First-principles data

crystal & space group & system & functional & remark & result \\
\hline
PtCa2O4 & Pbca & - & r²SCAN & - & electrons per atom (filled shells, Pt 5d) 7.6; band centre from the valence band top (filled shells, Pt 5d) -3.83 eV; electrons per atom (filled shells, O 2p) 5.1; band centre from the valence band top (filled shells, O 2p) -2.87 eV \\
orthorhombic lithium gallium sulfide(110) surface & - & - & r²SCAN & may be polar & surface energy 0.62 J/m² \\
MoWSeS3 & P3m1 & - & r2SCAN + spin-orbit coupling & - & r2SCAN gap with the coupling 0.56 eV \\
Zn4Au3Pd2 & C2/m & - & r²SCAN & - & interband ε2 (0.5 eV) 49; interband ε2 (0.75 eV) 31; interband ε2 (1 eV) 25; interband ε2 (1.25 eV) 17; interband ε2 (1.5 eV) 14; interband ε2 (2 eV) 8.9 \\
Ba5Zn2B4O12F2 & C2/c & - & r²SCAN & - & bulk modulus 70 GPa \\
La4C2Se & R-3m & - & r2SCAN+rVV10 & - & volume 26.5 Å³ per atom \\
GaPdRhMg & F-43m & - & r²SCAN & - & volume 14.3 Å³ per atom \\
ZnBe3S2Se2 & R3m & (0001)-plane biaxial strain: -1.5% & r²SCAN & without LO-TO splitting & highest zone-center phonon frequency 619 cm⁻¹ \\
NiC8H12S4 & P-1 & - & r2SCAN+rVV10 & - & computed least direct gap 0.46 eV \\
L21 SnVFe2 & - & - & vdW-DF2 & - & formation energy 0.13 eV per atom \\
sulfuric anhydride (SO3) & P2_1/c & (001)-plane biaxial strain: +0.75% & HSE06+D3(BJ) & - & computed smallest direct gap 7.819 eV; energy relative to the unstrained cell 0.221 meV/atom; mean in-plane stress, positive in tension 0.348 GPa \\
Nb2Pd9Cu & P4/mmm & - & r²SCAN & - & colour CIELAB (L*) 84; colour CIELAB (a*) 2; colour CIELAB (b*) 1; colour CIELAB (C*) 2 \\
PtV & P4/mmm & - & r²SCAN & - & sizes of spin moments (with spin-orbit coupling, V) 1.07 μB \\
MnP-type molybdenum monoarsenide & Pnma & - & r²SCAN & - & states at the Fermi level 0.51 per eV per atom \\
Al5Cu6La & Fddd & - & r²SCAN & - & reflectance (450 nm) 61 %; reflectance (550 nm) 61 %; reflectance (633 nm) 61 %; reflectance (650 nm) 61 % \\
DyNaS2 & R-3m & (11-20) biaxial strain, ε∥ = +2%, ε⊥ = 0 & MACE-MPA-0 (machine-learned potential) & - & lowest optical phonon at the zone centre (negative if imaginary) 102.2 cm⁻¹ \\